DFT results

crystal & symmetry & method & remark & result \\
\hline
HgBr3 & No. 5 & WC & doubtful: it relaxed to a cell whose proportions differ from the given one's by over 8% & unit-cell volume 549.6 Å³; number of atoms in the cell 16; volume per atom 34.35 Å³ \\
NaNiP & No. 129 & r²SCAN & - & volume of the unit cell (6 atoms) 97.14 Å³; volume per atom 16.19 Å³ \\
Hf2Ni9Ge & No. 160 & r²SCAN & - & unit cell volume (hexagonal axes, Z = 3) 442.8 Å³; volume per atom 12.30 Å³ \\
Au2NiAg & No. 216 & PET-OMat-S (machine-learned potential) & - & volume of the conventional unit cell (16 atoms) 259.4 Å³; volume per atom 16.21 Å³ \\
Mn4Al2B4O12Te & No. 121 & r2SCAN+U & - & unit cell volume 555.2 Å³; number of formula units Z 2 \\
CsRbCr2Br6 & P21 & r2SCAN+rVV10 & - & cell volume 619.8 Å³; number of atoms in the cell 20 \\
Ba2MnO3 & No. 71 & r2SCAN+rVV10 & - & cell volume V (Z = 2) 203.2 Å³; volume per atom 16.93 Å³ \\
ordered Ge0.5Sn0.5 & No. 225 & CHGNet 0.3.0 (machine-learned potential) & - & conventional cell volume (8 atoms) 202.1 Å³ \\
Na3GdCl6 & No. 148 & PBE+U & - & unit-cell volume (hexagonal axes, 30 atoms) 841.2 Å³ \\
In5Ga3S8 & Pm & GGA-PBEsol & - & conventional cell volume 346.6 Å³; number of atoms in the cell 16; volume per atom 21.66 Å³ \\
zinc-blende ZnSe & F-43m & GGA-PBEsol & - & unit cell volume 178.5 Å³; number of formula units Z 4 \\
Sn3CdS4 & No. 221 & GGA-PBEsol & - & unit cell volume 180.3 Å³; number of atoms in the cell 8 \\
PtPdAgIn & Cmm2 & GGA-PBEsol & - & cell volume 130.8 Å³; number of atoms in the cell 8 \\
Ag2Al3 & P-3m1 & GGA-PBEsol & - & unit-cell volume 87.49 Å³; number of atoms in the cell 5; volume per atom 17.50 Å³ \\
Nb15Al & Pm-3m & GFN1-xTB (tight binding) & - & volume of the unit cell 293.1 Å³; number of atoms in the cell 16 \\
ScAgS2 & No. 160 & SevenNet-0 (machine-learned potential) & - & cell volume (hexagonal axes, 12 atoms) 253.7 Å³ \\
SrO & P63/mmc & r2SCAN+SOC & - & unit cell volume 81.23 Å³; number of formula units Z 2 \\
ferrous mercury thiocyanate & No. 82 & r²SCAN & - & volume of the unit cell 569.2 Å³; number of atoms in the cell 28 \\
BaLa2Ga2Si3 & No. 166 & r2SCAN+rVV10 & - & volume of the unit cell (hexagonal axes) 1222 Å³; number of formula units Z 6 \\
CaLa2Zn3 & P4/mmm & HSE & - & conventional cell volume (Z = 1) 160.2 Å³; volume per atom 26.70 Å³ \\
cubic gallium(III) antimonide & - & PET-MAD-S 1.6+D3(BJ) (machine-learned potential) & - & unit-cell volume 227.3 Å³; number of formula units Z 4 \\
3C-carborundum & - & PBE+D4 & - & unit cell volume 82.13 Å³; number of atoms in the cell 8; volume per atom 10.27 Å³ \\
KSb2 & No. 12 & PET-OMat-S (machine-learned potential) & - & cell volume V 482.9 Å³; number of atoms in the cell 12 \\
MgCd3S3Se & P3m1 & GGA-PBEsol & - & cell volume 200.7 Å³; number of formula units Z 1; volume per atom 25.08 Å³ \\
lithium aluminium sulfate & No. 8 & r²SCAN & - & unit-cell volume (24 atoms) 284.9 Å³ \\
Rb4RaPu3O12 & No. 8 & r2SCAN+rVV10 & - & cell volume (40 atoms) 756.8 Å³ \\
strontium pernitride & No. 139 & PET-MAD-S 1.6 (machine-learned potential) & - & cell volume V (6 atoms) 91.38 Å³ \\
lutetium orthoniobate & No. 4 & MACE-MPA-0 (machine-learned potential) & - & cell volume (12 atoms) 144.1 Å³ \\
InLa2 & No. 139 & vdW-DF3-opt2 & - & conventional cell volume 182.8 Å³; number of atoms in the cell 6 \\
CuInTe2 & Pmn21 & r2SCAN+rVV10 & - & conventional cell volume 239.3 Å³; number of atoms in the cell 8 \\
scandium orthoniobate & No. 12 & GGA-PBEsol & - & volume of the unit cell 325.7 Å³; number of formula units Z 4; volume per atom 13.57 Å³ \\
Cd2Zn3Te5 & No. 119 & PET-OMat-S (machine-learned potential) & - & cell volume 642.8 Å³; number of formula units Z 2 \\